{"formula": "vanadium monoselenide (VSe)", "sg": "P6̄m2", "xc": "PET-OMat-S (machine-learned potential)", "cell volume V [Å³]": 31.96, "number of formula units Z": 1}